DFT results

crystal  symmetry  method  calculated band gap in the presence of spin-orbit coupling [eV]
Nb2PtSe2S4  C2/m  HSE06  0.00